Simulation summary

Mn₂FeO₆ [P4̄2₁m] | r2SCAN+U | net moment per formula unit: 4.00 μB